Simulation summary

At the r2SCAN level, Mg4RhAgAu2 (R-3m) shows a volume of the unit cell (hexagonal axes, 24 atoms) of 402.0 Å³.
At the r2SCAN+rVV10 level, ScCr6Ge6 (P6/mmm) shows a cell volume V (Z = 1) of 177.8 Å³ and a volume per atom of 13.67 Å³.